* Cu₂O₃ (dicopper trioxide) (Fdd2, no. 43): r2SCAN + spin-orbit coupling (remark: The undoped crystal's own electrons and holes change the coefficient by 10 μV/K or more up to 10¹⁸ per cm³ at 300 K, up to 10²⁰ at 600 K and up to 10²¹ at 900 K, and the second set's often at heavier doping and lower temperature too. Those values, of which some even have their sign reversed, hang on the gap, and on giving electrons and holes the same relaxation time. r2SCAN usually makes a gap too narrow. HSE06 gives these bands a gap of 1.52 eV; The holes are so heavy that they may hop rather than move in bands, which the calculation assumes) undoped Seebeck coefficient α at 300 K (scattering rate ∝ DOS) -711 uV/K, undoped Seebeck coefficient α at 600 K (scattering rate ∝ DOS) -374 uV/K, undoped Seebeck coefficient α at 900 K (scattering rate ∝ DOS) -259 uV/K
* IrPd₄Zn₅ (P4/mmm, no. 123): PBEsol density of electronic states g(E) within roughly 0.2 eV on either side of the Fermi level 0.278 states/eV per atom
* Sb2S3 (R-3m): HSE06+D3 E_f -0.22 eV per atom [lab value: Sb2S3 (Pnma): formation enthalpy -36 kcal/mol (298 K)]
* orthorhombic dicalcium silicide (Pnma, no. 62), N at the Si position: r2SCAN with HSE06 band edges donor level (1+/0) above E_v 0.18 eV, donor level (1+/0) below E_c 0.53 eV
* MgZrPd₂Sb₂ (I-42d, no. 122), at a temperature of 600 K: r2SCAN third-order force as a percentage of the second-order force for classical thermal displacements 23, four-phonon share of heat-carrying phonon scattering in per cent 8, coherences' conductivity κ_C as a percentage of total lattice thermal conductivity 6
* HfTiO₄ (hafnium titanate) (P2/c, no. 13), (0 2 1) facet: r2SCAN γ_surf 1.39 J m-2
* Au₂Ga₂Se₃S (C2, no. 5): r2SCAN mean atoms-in-molecules (AIM) charge on Au 0.08 e, mean atoms-in-molecules (AIM) charge on Ga 1.11 e, mean atoms-in-molecules (AIM) charge on Se -0.57 e, mean atoms-in-molecules (AIM) charge on S -0.69 e
* MgCd₃Te₄ (I-42m, no. 121), Te antisite on the Cd site, Wyck. 4d, x/a = 0, y/b = 0.5, z/c = 0.25: r2SCAN+rVV10 with HSE06 band edges emission bandwidth at 300 K for electron capture by a center of charge +1 0.38 eV